Calculated properties

When TlPdLa (P-62m) is calculated with r²SCAN, the T_c (μ* = 0.10) is 2.6 K and the T_c (μ* = 0.16) is 1.2 K.
We ran r²SCAN on CaTaIr2Al (I-4m2) and found that its T_c (μ* = 0.10) is 1.5 K and its T_c (μ* = 0.16) is 0.45 K.
When CaRh2 (Fd-3m) is calculated with r²SCAN, the T_c (μ* = 0.10) is 19 K and the T_c (μ* = 0.16) is 15 K.
When α-Bi₂Pd is calculated with PBEsol + spin-orbit coupling, the T_c (μ* = 0.10) is 1.0 K and the T_c (μ* = 0.16) is 0.32 K.
We ran r²SCAN on Ti₆C₂N (P4₂/mnm) and found that its T_c (μ* = 0.10) is 0.87 K and its T_c (μ* = 0.16) is 0.00 K.
When half-Heusler PtMgSb (F-43m) is calculated with PBEsol + spin-orbit coupling, the T_c (μ* = 0.10) is 0.27 K and the T_c (μ* = 0.16) is 0.00 K.
When ScPdSi (Pnma) is calculated with r²SCAN, the T_c (μ* = 0.10) is 3.8 K and the T_c (μ* = 0.16) is 1.7 K.
When ullmannite-type NiSbSe is calculated with PBEsol + spin-orbit coupling, the T_c (μ* = 0.10) is 0.00 K and the T_c (μ* = 0.16) is 0.00 K.